[HSE06] LiTlC4N4 [No. 215]: volume of the conventional unit cell (10 atoms) = 236.7 Å³
[r2SCAN] Ag2IrY8 [No. 12]: volume of the conventional unit cell (22 atoms) = 597.7 Å³